DFT results

[r²SCAN with HSE06's shift] non-crystalline SnO2–WO3–Ga2O3 (82.3 mol% SnO2, 13.5 mol% WO3, 4.2 mol% Ga2O3) (remark: a learned potential made the glass): calculated optical band gap (Tauc) = 3.060 eV, refractive index (633 nm) = 2.034